DFT results

With r2SCAN+rVV10, we obtain for tetragonal In (indium) (I4/mmm) a conventional cell volume (2 atoms) of 51.30 Å³ and a volume per atom of 25.65 Å³.
Calculations on rhombohedral CsCrF₆ (R-3) with r2SCAN+U yield a conventional cell volume (hexagonal axes) of 402.5 Å³ and a number of formula units Z of 3.
With DFT (r2SCAN), we obtain for tetragonal CaYNiGa₃ (I-4m2) a conventional cell volume (24 atoms) of 489.8 Å³ and a volume per atom of 20.41 Å³.
Calculations on KIrS2 (R-3m) with PET-MAD-S 1.6+D3(BJ) (machine-learned potential) yield a conventional cell volume (hexagonal axes, Z = 3) of 236.1 Å³.
Calculations on tetragonal AuAg₂S₂ (I4/mmm) with vdW-DF yield a conventional cell volume of 226.3 Å³ and a number of atoms in the cell of 10.
Calculations on ZrNiPdAl5 (I4mm) with DFT (r2SCAN) yield a conventional cell volume (16 atoms) of 242.4 Å³ and a volume per atom of 15.15 Å³.
Calculations on rhombohedral CaMo₆Se₂S₆ (R-3) with DFT (r2SCAN) yield a conventional cell volume (hexagonal axes, 45 atoms) of 867.1 Å³.
Calculations on orthorhombic RbO (Cmce) with DFT-PBEsol yield a conventional cell volume of 344.1 Å³, a number of atoms in the cell of 16 and a volume per atom of 21.51 Å³.
With DFT-PBEsol, we obtain for Ti2CrN3 (I4/mmm) a conventional cell volume (12 atoms) of 108.5 Å³.
With DFT (r2SCAN), we obtain for orthorhombic Na₆Pt₃H₁₀ (Fmmm) a conventional cell volume (Z = 4) of 1054 Å³.
With r2SCANh, we obtain for rhombohedral Gd₂O₃ (gadolinium oxide) (R-3c) a conventional cell volume (hexagonal axes, Z = 6) of 458.3 Å³.
Calculations on NiCoIn (P63/mmc) with DFT-PBE yield a conventional cell volume (6 atoms) of 84.67 Å³.